Ti4GeC2Se (#187)
functional: DFT (r2SCAN)
E_f: -1.0 eV atom⁻¹

V14WFe (#65)
functional: DFT (r2SCAN)
E_f: 0.0 eV atom⁻¹

WZrTa2Ge2 (#107)
functional: hybrid DFT (HSE06)
E_f: -0.3 eV atom⁻¹

MoZrTa2Si2 (#42)
functional: DFT (PBEsol)
E_f: -0.6 eV atom⁻¹

L10 TaIr
functional: DFT (r2SCAN)
E_f: -0.6 eV atom⁻¹

FrK2Cu3Sb2 (#166)
functional: PET-MAD-S 1.6 (machine-learned potential)
E_f: -0.3 eV atom⁻¹

CaMg2CdSe4 (#69)
functional: SCAN+rVV10
remark: doubtful: it includes the strain energy of another functional's geometry
E_f: -1.4 eV atom⁻¹

AlTi3S6 (#15)
functional: DFT (r2SCAN)
E_f: -1.5 eV atom⁻¹

Zr2Au6In (#12)
functional: DFT (r2SCAN)
E_f: -0.5 eV atom⁻¹

InGa4Sb5 (#160)
functional: r2SCAN+rVV10
E_f: -0.2 eV atom⁻¹

CaMgPt (#189)
functional: DFT (r2SCAN)
E_f: -0.9 eV atom⁻¹

ScIr3B2 (#191)
functional: mBEEF
remark: doubtful: it includes the strain energy of another functional's geometry
E_f: -0.6 eV atom⁻¹

Sr4Cu4Sb3As (#107)
functional: DFT (r2SCAN)
E_f: -0.8 eV atom⁻¹

Cu5Ga (#65)
functional: DFT (r2SCAN)
remark: doubtful: it includes the strain energy of another functional's geometry
E_f: -0.1 eV atom⁻¹

NbMoSi2C4 (P3m1), P3m1 order with 30% unlike pairs
functional: hybrid DFT (HSE06)
remark: doubtful: it includes the strain energy of another functional's geometry
E_f: 0.2 eV atom⁻¹

Mn2IrSi (#119)
functional: DFT (r2SCAN)
E_f: -0.5 eV atom⁻¹

Hf5TaW2C8 (P2/m)
functional: DFT (r2SCAN)
E_f: -0.8 eV atom⁻¹

Ag2CdSnTe4 (#121)
functional: DFT (LDA)
remark: doubtful: it includes the strain energy of another functional's geometry
E_f: -0.1 eV atom⁻¹

Mg8AuAl2 (#71)
functional: DFT (r2SCAN)
E_f: -0.1 eV atom⁻¹

Ca3GeS4 (Pmm2)
functional: rev-vdW-DF2
E_f: -1.8 eV atom⁻¹

MgYAl4 (#71)
functional: rVV10
remark: doubtful: it includes the strain energy of another functional's geometry
E_f: -0.3 eV atom⁻¹

Ba2Hf13O22 (#64)
functional: AM05
remark: doubtful: it includes the strain energy of another functional's geometry
E_f: -3.1 eV atom⁻¹

HfPd6Pt5 (Immm)
functional: DFT (r2SCAN)
E_f: -0.4 eV atom⁻¹

Li7O2Cl3 (#139)
functional: DFT (PBEsol)
E_f: -1.9 eV atom⁻¹

Ca2Pd5As2 (P4/mmm)
functional: DFT (r2SCAN)
E_f: -0.8 eV atom⁻¹

Mo2C (Pbcn)
functional: DFT (r2SCAN)
E_f: -0.1 eV atom⁻¹
measured: formation enthalpy -52.3 kJ/mol (orthorhombic, 298 K)

Mn6Co5Ir (#71)
functional: DFT (r2SCAN)
E_f: -0.2 eV atom⁻¹

SrLa2Fe2O7 (I4/mmm)
functional: r2SCAN+U
E_f: -2.9 eV atom⁻¹

Ca2YAgSe4 (P2/m)
functional: rev-vdW-DF2
E_f: -1.6 eV atom⁻¹

Hf2Al (#63)
functional: r2SCAN-L
remark: doubtful: it includes the strain energy of another functional's geometry
E_f: -0.2 eV atom⁻¹

Li2BeB2O5 (C2/c)
functional: DFT (r2SCAN)
E_f: -2.6 eV atom⁻¹

In2Al2AsSb3 (#115)
functional: DFT (r2SCAN)
E_f: -0.3 eV atom⁻¹